Computed values

## B2 rhodium aluminide, pressurized to 1.5 GPa
r2SCAN meta-GGA results
electrical resistivity at 300 K: 4.1 uOhm cm